First-principles data

* FeSn₂C₆N₆ (P3̄, trigonal): r2SCAN+rVV10 volume of the conventional unit cell (Z = 1) 229.8 Å³